Computed values

When bismuth niobate [I41/a] is calculated with r2SCAN, the unit cell volume is 321.4 Å³, the number of atoms in the cell is 24 and the volume per atom is 13.39 Å³.
We ran r2SCAN on HfZr2AlC [Cmc21] and found that its volume of the conventional unit cell is 357.8 Å³ and its number of formula units Z is 4.
We ran PBE on HfGeN2 [C2/m] and found that its volume of the conventional unit cell is 308.3 Å³ and its number of atoms in the cell is 24.
We ran r2SCAN on KScO2 [P63/mmc] and found that its volume of the conventional unit cell is 109.0 Å³ and its number of formula units Z is 2.
We ran PET-OMAD-S (machine-learned potential) on Zn2Pd3 [Fmmm] and found that its unit cell volume is 277.1 Å³ and its number of formula units Z is 4.
We ran PBEsol on ordered ZnSe0.8Te0.2 [I4/mmm] and found that its unit cell volume (20 atoms) is 385.8 Å³.
We ran LDA on Pb4SSeTe2 [Fmmm] and found that its unit cell volume is 1848 Å³, its number of formula units Z is 8 and its volume per atom is 28.88 Å³.
When ThNb2Si2C [P4/mmm] is calculated with r2SCAN, the cell volume V (6 atoms) is 103.6 Å³.
We ran PET-OMat-S (machine-learned potential) on CaNiSi2O6 [C2/c] and found that its volume of the conventional unit cell (40 atoms) is 452.5 Å³.
When ScAl2GaO6 [R3] is calculated with PBEsol, the cell volume V (hexagonal axes, Z = 3) is 287.0 Å³.
When CaCdMo2O8 [I-4] is calculated with SevenNet-l3i5 (machine-learned potential), the conventional cell volume is 320.2 Å³, the number of formula units Z is 2 and the volume per atom is 13.34 Å³.
When SnSiO4 [P63] is calculated with PBE+D3(BJ), the unit cell volume is 229.6 Å³ and the number of formula units Z is 2.